Computed values

Ag2PdCoF6 (P-1, triclinic); DFT (PBEsol); net magnetic moment μ 0.30 Bohr magnetons per atom